At the LDA level, CSe2 (P4_2/mnm, No. 136) (at 2 GPa, initial structure P41212) shows an enthalpy relative to the P42/mnm structure of 0.44 meV/atom.